NaBaVO4 (space group Cmcm) / DFT (r2SCAN) / electron band mass: 2.00 mₑ
Cd2SnO4 (space group Pbam) / r2SCAN+rVV10 / K$_{0}$: 161 GPa
C$_{14}$H$_{4}$Cl$_{6}$N$_{4}$ (space group P$\bar{1}$, triclinic) / rVV10 (remark: doubtful) / directionally averaged hole effective mass (harmonic mean): 4.023 mₑ
CaCdF$_{6}$Sn (space group P312, trigonal) / DFT (r2SCAN) / E_above_hull: 127 meV atom⁻¹ / crystal binding energy relative to isolated atoms: 4.22 eV/atom / mass density: 4.36 g/cm³ / formation energy with SOC: -2.920 eV/atom